Computed values

ZrIr<sub>x</sub>Mn<sub>1−x</sub>Ge (x = 0.25) (space group No. 62), randomly mixed alloy; r2SCAN; average sphere-integrated spin moment magnitude per Zr atom: 0.14 Bohr magnetons; average sphere-integrated spin moment magnitude per Mn atom: 3.43 Bohr magnetons; average sphere-integrated spin moment magnitude per Ir atom: 0.06 Bohr magnetons